First-principles data

PBEsol predicts that zinc(II) selenide in P4₂/mnm has a cell volume of 188.9 Å³, a number of atoms in the cell of 8 and a volume per atom of 23.62 Å³.
MEAM (force field) gives hexagonal close-packed calcium metal a cell volume (2 atoms) of 87.02 Å³ and a volume per atom of 43.51 Å³.